DFT results

Calculations on SrZn5 (space group P6/mmm) with r2SCAN+SOC yield a cell volume V of 109.1 Å³, a number of atoms in the cell of 6 and a volume per atom of 18.18 Å³.
Calculations on Nb4TeS7 (space group P3m1) with GFN1-xTB (tight binding) (remark: doubtful: it relaxed to a cell whose proportions differ from the given one's by over 8%) yield a unit cell volume (12 atoms) of 195.3 Å³.
With r2SCAN, we obtain for Sr2AuP (space group P21/m) a volume of the conventional unit cell (Z = 2) of 228.9 Å³.
Calculations on CsAuSe (space group No. 63) with r2SCAN yield a cell volume (12 atoms) of 442.6 Å³.
Calculations on Cs2USb2S6 (space group No. 12) with r2SCAN+rVV10 yield a cell volume V of 736.8 Å³, a number of formula units Z of 2 and a volume per atom of 33.49 Å³.
With SevenNet-l3i5 (machine-learned potential), we obtain for CsKRbBiF6 (space group No. 146) a conventional cell volume (hexagonal axes, Z = 3) of 674.9 Å³.
Calculations on KAcTe2 (space group No. 166) with r2SCANh yield a volume of the unit cell (hexagonal axes) of 500.6 Å³ and a number of formula units Z of 3.
With PBEsol, we obtain for Hf2FeCo6 (space group No. 12) a unit cell volume (18 atoms) of 221.1 Å³ and a volume per atom of 12.29 Å³.
Calculations on indium (space group No. 139) with MACE-MPA-0 (machine-learned potential) (remark: doubtful) yield a cell volume (2 atoms) of 54.44 Å³.
Calculations on YCoNiB2 (space group No. 119) with r2SCAN yield a unit cell volume (10 atoms) of 117.1 Å³.
Calculations on MgZn3S3Se (space group No. 38) with HSE06 yield a unit cell volume (16 atoms) of 342.9 Å³.
With PW91, we obtain for half-Heusler HfNiSi a unit cell volume (12 atoms) of 194.5 Å³ and a volume per atom of 16.21 Å³.